Simulation summary

- Li2PbVCl6 (R3): r2SCAN+U shifted to the HSE06 gap ordinary refractive index at 589 nm 1.93, n$_c$(589 nm) 1.92
- TiZr$_2$S$_3$Cl$_3$ (#59): r2SCAN+rVV10 E$_{exf}$ 17.2 meV Å⁻²
- InBaSiH (#156): r²SCAN m$_h$ (∥ ab) 0.25 m_0, m$_h$* along c 1.3 m_0
- Bi$_2$TlK$_3$S$_6$ (#12): r2SCAN+rVV10 E_above_hull 23 meV atom⁻¹, cohesive energy 3.27 eV/atom, crystallographic density D$_x$ 4.91 g/cm3, E$_{form}$ (SOC) -0.810 eV/atom
- Fm-3m Pb(110) on P21/c HfO2(10-1): r2SCAN+rVV10 with HSE06 band edges (remark: this method failed a lab check: a barrier's change between two metals on one substrate) E$_c$ − E$_F$ at the interface 1.81 eV, E$_F$ − E$_v$ at the interface 3.85 eV
- Ca(H2PO2)2 (C2/c): r2SCAN+rVV10 minimum hydrogen–phosphorus bond distance d$_{min}$ 1.41 Å, minimum phosphorus–oxygen bond distance d$_{min}$ 1.50 Å, minimum calcium–oxygen bond distance d$_{min}$ 2.27 Å
- SrPt3Ge (I4mm): r²SCAN CIELAB lightness L* 80, colour parameter a* -2, colour coordinate b* 6, CIELAB chroma 6
- Cu$_2$TeCl$_6$ (#148): B3PW91 computed lowest direct band-gap energy E$_{dir}$ 3.115 eV